Crystal & Space group & Theory & Calculated onset above band gap [eV] & Onset of direct absorption at 10 per μm [eV] & Direct absorption at 589 nm [per μm] & Efficiency of an ideal solar cell 0.5 μm thick by direct absorption [%] \\
\hline
CsPdTc2O8 & No. 12 & r2SCAN shifted to the HSE06 gap & 0.04 & 2.14 & 6.3 & 31.5 \\
FeZr6Br14 & Cmce & r2SCAN+rVV10 shifted to the HSE06 gap & 0.10 & 2.38 & 0.00 & 17.2 \\
ZrSe2I2 & No. 12 & r2SCAN+rVV10 shifted to the HSE06 gap & 0.13 & 2.56 & 4.1 & 21.1 \\
CdGeAsP & No. 24 & r2SCAN shifted to the HSE06 gap & 0.19 & 2.17 & 8.0 & 27.5 \\
Rb6Ta4S25 & No. 15 & r2SCAN+rVV10 shifted to the HSE06 gap & 0.36 & 3.34 & 0.00 & 7.9 \\